Calculated properties

## C₁₀H₁₆Br₆In₂P₂ (Pm, No. 6)
r2SCAN+rVV10 results
shear modulus: 4.0 GPa
Young's modulus of elasticity: 10.5 GPa
Poisson ratio: 0.31
ρ_calc: 2.60 g/cm^3
bulk modulus −V(∂P/∂V): 9.2 GPa
universal anisotropic index: 1.1

## Fr₂Pt₃S₄ (Fmmm, No. 69)
r2SCAN+rVV10 results
number of 5d electrons per platinum atom in filled states: 8.7
centroid of the occupied Pt 5d PDOS (E_VBM = 0): -2.63 eV
number of 3p electrons per sulfur atom in filled states: 4.6
centroid of the occupied S 3p PDOS (E_VBM = 0): -3.64 eV

## LiTlNbCl6 (P-31c)
DFT-HSE06 results
magnitude of the largest Nb magnetic moment within atomic spheres: 0.65 Bohr magnetons

## Sc5Si6 (Cmmm)
DFT-r2SCAN results
Sc-3d N(E_F) per eV per Sc atom: 0.57
Si-3p N(E_F) per eV per Si atom: 0.14

## C₁₀H₁₄N₂O₅ (P1, No. 1)
r2SCAN+rVV10 results
enthalpy of formation: -0.41 eV atom⁻¹

## CrSnSe4 (C2/m)
DFT-HSE06 results
computed energy band gap: 0.00 eV

## boron subphosphide (B₆P) (R3̄m, No. 166), O replacing P (OP)
r2SCAN with HSE06 band edges results
number of unpaired electrons (q = +1): 0.00
number of unpaired electrons (q = 0): 1
number of unpaired electrons (q = -1): 0.00

## YRuRh₂B (P4/mmm, No. 123)
DFT-r2SCAN results
unscreened Drude plasma frequency ħω_p: 4.27 eV
lowest bare plasma energy over all polarisations: 3.94 eV
lowest bulk plasmon energy: 13.69 eV
solar energy absorption of an opaque layer: 47 %
T_lum (film thickness 10 nm): 20 %
width of the hyperbolic region: 0.00 eV

## Sr₂ZnN₂ (I4/mmm, No. 139), Al replacing Zn (AlZn), in the growth that favours it most
r2SCAN with HSE06 band edges results
formation energy E_f of the defect with charge +1 for a Fermi level at the top of the valence band: 0.50 eV
formation energy E_f of the defect with charge 0 for a Fermi level at the top of the valence band: 1.55 eV
formation energy E_f of the defect with charge -1 for a Fermi level at the top of the valence band: 3.27 eV

## lithium fluoride (LiF), neutral F vacancy defect (VF), rock-salt, charge state 0, unpaired electrons: 1
CCSD(T) embedded in RPA+ results
remark: not checked against measurements
formation energy referenced to half an isolated F₂ molecule: 7.78 eV

## Rb₃AsSe₄ (Pnma, No. 62)
r2SCAN+rVV10 shifted to the HSE06 gap results
static refractive index n(0): 2.13
electronic part of the relative permittivity (ε_el): 4.55
RI at 589 nm: 2.33
Δn(λ → ∞): 0.076
optical birefringence at 589 nm: 0.164
E_onset (direct absorption, α = 1/μm): 2.54 eV

## Ca₄PtBi (C2/c, No. 15)
DFT-r2SCAN results
average QTAIM atomic volume of Ca: 19.2 Å3
average QTAIM atomic volume of Pt: 50.1 Å3
average QTAIM atomic volume of Bi: 64.2 Å3

## W₂Mn₃Si (R3̄m, No. 166)
DFT-r2SCAN results
d ln M/d ln V: 1.99
bulk modulus −V(∂P/∂V): 251 GPa

## BaCa₂Br₆ (P3̄1m, No. 162)
AFQMC on cohesion (against r2SCAN) results
AFQMC correction to the cohesive energy: 0.02 eV atom⁻¹

## Fr₂YCuCl₆ (Fm3̄m, No. 225)
r2SCAN+rVV10 results
average volume per atom: 28.0 Å3/atom

## CaY2ZrO6 (R3), Co on Zr's site
r2SCAN with HSE06 band edges results
remark: further charges may be stable
zero-phonon line for hole capture in charge state -2: 3.18 eV
reorganisation energy λ for hole capture by a centre of charge -2: 1.04 eV
mean phonon energy E_ph for capture of a hole by the -2 charge state: 54 meV
lower bound on the HR factor for hole capture at charge -2: 19.1
PL peak position for radiative hole capture by the -2 charge state: 2.14 eV

## Cu₂Ti₃Sb(PO₄)₆ (R3, No. 146)
DFT-HSE06 results
magnitude of the largest Ti magnetic moment within atomic spheres: 0.70 Bohr magnetons

## tetragonal Ir₃Si(001)/rhombohedral antimony telluride (0001) interface
r2SCAN+rVV10 results
minimum interfacial distance: 2.59 Å
potential step due to the interface dipole: 0.902 eV

## Ti₃Nb₂Mn₆Zn (P1̄, No. 2)
DFT-r2SCAN results
DOS(E_F): 0.68 per eV per atom

## FeSn₄ (I4/mmm, No. 139)
DFT-r2SCAN results
C11: 117 GPa
C12: 50.9 GPa
C13: 17.6 GPa
C33: 156 GPa
C44: 29.3 GPa
C66: 38.4 GPa

## Sn4Te4SeS (P2/m)
r2SCAN+rVV10 results
lowest zone-center optical phonon frequency (negative if imaginary): 34.74 cm^-1

## Ba₈Sr₂Ca (C2/m, No. 12)
DFT-r2SCAN results
shear modulus: 6.5 GPa
Young's modulus of elasticity: 15.8 GPa
Poisson ratio: 0.22
ρ_calc: 3.20 g/cm^3
bulk modulus −V(∂P/∂V): 9.4 GPa
universal anisotropic index: 1.9

## La₂YAg₂ (P2₁/m, No. 11)
DFT-r2SCAN results
real part of the relative permittivity at 633 nm: -9.4
absorptive part ε_2 of the complex permittivity for 633 nm light: 18

## Hg₂SnSiAs₄ (I4̄, No. 82), at 600 K
r2SCAN+rVV10 results
median heat-carrier MFP: 4.4 nm
κ-weighted median phonon speed: 1.5 km s⁻¹
median heat-carrier lifetime: 3.0 ps

## Au3Zn4 (Immm)
DFT-r2SCAN results
shear modulus: 20.0 GPa
Young's modulus of elasticity: 56.9 GPa
Poisson ratio: 0.42
ρ_calc: 13 g/cm^3
bulk modulus −V(∂P/∂V): 119 GPa
universal anisotropic index: 8.3

## RbAgF₂ (R3̄m, No. 166)
DFT-PBEsol results
electron effective mass: 0.96 mₑ

## monoclinic tantalum diarsenide (201̄)/trigonal tantalum hemicarbide (0001) interface
r2SCAN+rVV10 results
work of separation W_sep: 3.87 J/m2
minimum interfacial distance: 2.47 Å
work function difference (film minus the substrate): 0.156 eV

## Li₂MnO₂F (P1̄, No. 2)
r2SCAN+U results
minimum Mn–O interatomic distance: 1.92 Å
minimum Li–F interatomic distance: 1.98 Å
minimum Li–O interatomic distance: 2.10 Å

## Ba₃Pt₇Au₂ (R3̄m, No. 166)
DFT-r2SCAN results
absorption cross section per unit volume of a small sphere in water from 400 to 700 nm: 16 μm²/μm³
absorption cross section per unit volume of a small sphere in water from 700 to 1350 nm: 3.8 μm²/μm³

## MnAg₅ (Cmmm, No. 65)
DFT-HSE06 results
electronic density of states near the Fermi level (within about 0.2 eV): 0.269 states/eV per atom
spin polarization near the Fermi level: -13.30 %
highest spin moment of any atom: 4.639 Bohr magnetons

## MgInGaS₄ (I4̄, No. 82)
DFT-r2SCAN results
frequency of the highest phonon mode: 393 cm^-1
highest longitudinal-optic mode frequency at the Brillouin zone centre: 393 cm^-1
average phonon frequency: 223 cm^-1
Debye temperature from the mean phonon frequency: 428 K
widest gap in the phonon density of states: 39 cm^-1
vibrational zero-point energy: 41.5 meV/atom

## Cd₂Sn₃O₈ (C2/m, No. 12), at 4.5 GPa
DFT-HSE06 results
computed energy band gap: 3.12 eV